Calculated properties

compound  symmetry  case  functional  remark  result
monoclinic La$_{6}$Sb$_{3}$As$_{2}$P  C2/m, no. 12  -  r2SCAN+rVV10  -  reflectance (λ = 450 nm) 37 %; reflectance (λ = 550 nm) 31 %; reflectance (λ = 633 nm) 33 %; reflectance (λ = 650 nm) 34 %
hexagonal NdMn$_{6}$Ge$_{6}$  P6/mmm, no. 191  -  r2SCAN  -  mean atoms-in-molecules (AIM) basin volume for Nd 17.3 Å3; mean atoms-in-molecules (AIM) basin volume for Mn 12.0 Å3; mean atoms-in-molecules (AIM) basin volume for Ge 17.5 Å3
trigonal NaPuVCl$_{6}$  P-31c, no. 163  -  r2SCAN+U  -  abs(m$_{spin}$) on Pu (SOC) 4.56 Bohr magnetons; abs(m$_{spin}$) on V (SOC) 2.50 Bohr magnetons
K3AgAu2Cl6  C2/m  -  PBEsol+D3(BJ)  doubtful: it includes the strain energy of another functional's geometry  formation energy per atom -1.07 eV atom⁻¹
orthorhombic TiSnO$_{4}$  Cmmm, no. 65  -  G0W0 from r2SCAN, with spin-orbit coupling where it matters, at 300 K  -  G0W0 electron density-of-states effective mass 0.72 mₑ
tetragonal Cs$_{3}$O(NO$_{2}$)  I4cm, no. 108  -  HSE06  -  calculated E$_{g}$ (direct) 1.27 eV; calculated electronic band gap E$_{g}$ with SOC included 1.24 eV; calculated spin-orbit-corrected direct band-gap energy 1.26 eV
β-NaFeO2-type MgSnN$_{2}$  -  $\mathrm{C_{N}}$, site 4a at 0.08 0.62 0.38, in equilibrium with the phases into which the crystal would decompose  r2SCAN with HSE06 band edges  -  E$_{form}$ at the VBM (q = +2) 4.38 eV; E$_{form}$ at the VBM (q = +1) 3.73 eV; E$_{form}$ at the VBM (q = 0) 4.27 eV; E$_{form}$ at the VBM (q = -1) 5.92 eV
hexagonal Ta$_{6}$CuP$_{2}$  P-62m, no. 189  -  PET-MAD-S 1.6 (machine-learned potential)  doubtful: the cell is unstable against strain in DFT  polycrystalline shear modulus in the Voigt-Reuss-Hill approximation 95.67 GPa; Young's modulus (Voigt–Reuss–Hill average) 248.6 GPa; elastic constant C$_{11}$ 342.9 GPa; elastic constant C$_{12}$ 163.3 GPa; elastic constant C$_{13}$ 137.9 GPa; elastic constant C$_{33}$ 300.4 GPa